Calculated properties

According to r2SCAN+U, trirutile V2LiF6 (element: Li) has an energy above hull after full Li removal of 41 meV/atom.

At the r2SCAN+U level, CoLiSO3F3 [P-1, no. 2] (element: Li) shows an energy above hull after full Li removal of 52 meV/atom.